With GGA-PBEsol, we obtain for Mn5As (space group Cmmm) (on the lattice of Co5As) (remark: doubtful) a mean distance to the nearest neighbour of 2.405 Å and a mean distance from the Mn site to its 12 nearest neighbours of 2.471 Å.

Calculations on SrCa4Pt2 (space group P2_1/m) with r²SCAN yield a plasma frequency of 2.11 eV, a rms Fermi velocity of 3.42 ×10⁵ m/s, a resistivity times mean free path of 41.2 ×10⁻¹⁶ Ω m², a lowest plasma frequency of 2.01 eV, a highest plasma frequency of 2.27 eV and a resistivity times mean free path along best axis of 36.3 ×10⁻¹⁶ Ω m².

Calculations on monoclinic Sr2Ru3O10(100) on top of hexagonal MoP(0001) with r2SCAN+rVV10 yield a work of separation of 2.81 J/m², a shortest distance across of 1.78 Å and a contact potential of -0.21 eV.

With r²SCAN, we obtain for Fe2RhPd3 (space group Cmmm) a states at the Fermi level per eV per atom of its element (Fe 3d) of 0.53, a states at the Fermi level per eV per atom of its element (Rh 4d) of 0.58 and a states at the Fermi level per eV per atom of its element (Pd 4d) of 0.24.

With r2SCAN+rVV10 with HSE06 band edges, we obtain for the Ag(111)/SiC(10−10) (4H structure) interface an electron barrier of 1.78 eV. Experiment gives Ag on SiC (15R) a Schottky barrier for electrons of 1.45 eV (single crystal, n-type, terraced surface).

With HSE, we obtain for the silicon vacancy (VSi) in La3CuSiS7 (space group P6_3) (remark: further charges may be stable) a transition level above valence band (+2/0) of 0.98 eV, a transition level below conduction band (+2/0) of 1.69 eV, a transition level above valence band (0/-2) of 1.46 eV, a transition level below conduction band (0/-2) of 1.22 eV, a transition level above valence band (-2/-4) of 2.06 eV and a transition level below conduction band (-2/-4) of 0.61 eV.

With HSE, we obtain for a chromium-for-magnesium substitution (CrMg) in amorphous CaMgSi2O6 (remark: this method failed its lab check; a learned potential made the glass; HSE06 spreads holes too much in silica) a standard deviation over sites of the transition level above valence band (+2/+1) of 0.60 eV, a standard deviation over sites of the transition level above valence band (+1/0) of 0.71 eV and a standard deviation over sites of the transition level above valence band (0/-1) of 0.39 eV.

Calculations on MgBeO2 (space group Cm) with HSE06+BSE yield a binding energy of the lowest direct exciton of 0.574 eV, an energy of the lowest bright exciton of 5.607 eV and a refractive index at 589 nm with excitons of 1.786.

With r²SCAN, we obtain for the (20-1) surface of Ba2Ca(BO3)2 (space group C2/m) (ending in BO over Ba, from the bulk band edges) a surface ionization energy of 5.4 eV.

Calculations on Pm-3m TmIn3(110) on Pnma NdGaO3(001) with r2SCAN+rVV10 yield a shortest distance across of 2.12 Å and an interface dipole of -0.18 eV.

With r²SCAN, we obtain for MnSc2ZrS6 (space group R3) a rms displacement along one axis at 298 K (Mn) of 0.108 Å, a rms displacement along one axis at 298 K (Sc) of 0.091 Å, a rms displacement along one axis at 298 K (Zr) of 0.088 Å and a rms displacement along one axis at 298 K (S) of 0.093 Å.

With r2SCAN+rVV10, we obtain for Ba2ZnTeSe5 (space group Cmc21) a volume of 29 Å³/atom.